Simulation summary

[HSE06 + spin-orbit coupling] S1 Si1 Th1 (space group No. 139), electron transport: (PF/τ)_max (300 K) = 63 ×10¹⁰ W/(m K² s), (PF/τ)_max (600 K) = 76 ×10¹⁰ W/(m K² s)
[r2SCAN+rVV10] CaCeBi (space group I4/mmm): cohesive energy of the solid = 3.89 eV atom⁻¹, D_calc = 6.86 g cm⁻³, formation energy with SOC = -0.827 eV atom⁻¹
[r2SCAN meta-GGA] ZrₓHf₁₋ₓO₂ (x = 0.625) (space group No. 14), random solid solution: alloy mixing energy E_mix = 0.5 meV per atom, symmetric Margules parameter W = 0.006 eV per shared site, D_calc = 7.38 g cm⁻³, unit-cell volume increase over the Vegard value = 0.0 %
[r2SCAN meta-GGA] Pt1 Sb1 Sr1 (space group No. 187), XPS Sb 3d signal, reference: antimony, in space group 166: binding energy below the Fermi energy = 527.25 eV, core-level shift = -0.95 eV, ΔBE (initial-state contribution) = -1.03 eV, core-hole screening contribution to the binding energy shift = 0.08 eV
[r2SCAN+U] Ca3 Fe2 Hf2 O12 Si1 (space group No. 142): net magnetization = 0.00 μB/atom
[r2SCAN meta-GGA] CsBrF2 (space group R-3m), +0.75% biaxial strain in the (0001) plane: unit-cell edge length a = 5.742 Å, cell parameter along the c axis = 10.04 Å, D_calc = 4.358 g cm⁻³, average nearest-neighbor distance = 2.240 Å, distance from bromine to the closest atom in its first coordination shell = 1.969 Å, d_max from Br to its first coordination shell = 1.969 Å
[a test of r2SCAN's magnetic order (no splitting calculated)] Ba1 Gd2 O4 (space group No. 62) (remark: not an altermagnet): HSE06-calculated average altermagnetic (AM) splitting of opposite-spin bands = 0.000 eV
[r2SCAN with HSE06 band edges] SrCa(CO3)2 (space group Pmc21), N on O's site, site 4c at 0.21 0.49 0.04 (remark: further charges may be stable): full width at half maximum of the emission band at room temperature for electron capture at charge 0 = 0.84 eV
[r2SCAN + spin-orbit coupling] MnAuSb2 (space group Pm): magnetocrystalline anisotropy energy per unit volume = 2.20 MJ/m³, magnetic anisotropy energy (MAE) = 1.2 meV per magnetic atom, anisotropy field Ba = 11 T, κ (magnetic hardness) = 3.22, theoretical limit of the magnetic energy product (BH)_max = 53 kJ/m³, spin magnetisation = 0.52 T
[r2SCAN, for the best-conducting or the mean polarisation] Ca1 La4 O6 (space group No. 12): lowest plasmon energy for the most conductive or the average polarisation = 2.03 eV
[r2SCAN+rVV10] glassy As₃₁Ge₂₆Ga₁₂Se₃₁ (remark: a learned potential made the glass): material density = 4.82 g cm⁻³
[r2SCAN + spin-orbit coupling] Ca1 Hg1 Sn1 (space group No. 186) (remark: The undoped crystal's own electrons and holes change the coefficient by 10 μV/K or more up to 10²⁰ per cm³ at 300 K, up to 10²⁰ at 600 K and up to 10²⁰ at 900 K, and the second set's often at heavier doping and lower temperature too. Those values, of which some even have their sign reversed, hang on the overlap, and on giving electrons and holes the same relaxation time. r2SCAN can close a real gap. HSE06 gives these bands no gap): intrinsic thermopower at room temperature = -43 μV K⁻¹, intrinsic thermopower at 600 K = -57 μV K⁻¹, intrinsic thermopower at 900 K = -64 μV K⁻¹
[DFT-LDA] Al1 N2 S1 Ti4 (space group No. 187), on the lattice of Ti4AlC2S: DOS within ~0.2 eV of EF = 0.509 states/eV per atom
[BEEF-vdW] Ga1 Rh2 Zn1 (space group No. 123): lowest optical-branch frequency at the BZ center (negative for an imaginary mode) = 117.4 cm⁻¹
[HSE06 hybrid DFT] SbSeCl, S substituting for Se in a sheet, 1 in 10: conduction band minimum below the vacuum level = 4.51 eV
[r2SCAN meta-GGA] Ta2NbPt8 (space group C2/m): mean imaginary dielectric constant ε₂ due to interband transitions at wavelengths of 800 to 2500 nm = 41
[r2SCAN with HSE06 band edges] Cs2 F6 Zr1 (space group No. 164), Zr-site Cr (CrZr): E(+1/0) - E_VBM = 2.51 eV, E_CBM - E(+1/0) = 6.71 eV, E(0/−1) - E_VBM = 4.80 eV, E_CBM - E(0/−1) = 4.41 eV
[DFT-LDA] Sr2TiRuO6 (space group I4/m): net magnetization = 0.12 μB/atom
[r2SCAN+rVV10] C₆H₆BrNO (space group No. 14): distance to the convex hull = 400 meV per atom, cohesive energy of the solid = 4.68 eV atom⁻¹, D_calc = 2.03 g cm⁻³
[r2SCAN meta-GGA] La1 Ni6 Zn6 (space group No. 71): La 5d orbital occupancy per atom = 2.9, centre of gravity of the occupied La 5d states with respect to the Fermi energy = -2.88 eV, La 4f orbital occupancy per atom = 0.2, centre of gravity of the occupied La 4f states with respect to the Fermi energy = -1.89 eV, Ni 3d orbital occupancy per atom = 9.0, centre of gravity of the occupied Ni 3d states with respect to the Fermi energy = -1.72 eV
[r2SCAN+rVV10, from the optical spectrum] Cd3 Na13 (space group No. 38): Drude plasma frequency = 3.73 eV
[r2SCAN meta-GGA] Co6 Ga5 Sc1 (space group No. 65): volume per atom = 12.2 Å³ per atom
[r2SCAN+rVV10] Bi2 Cs3 Te6 U1 (space group No. 12): mh* along b = 21 mₑ, effective mass of holes in the a direction = 33 mₑ
[HSE06 hybrid DFT] O4 Tc1 Ti1 (space group No. 109): volume per atom = 10.7 Å³ per atom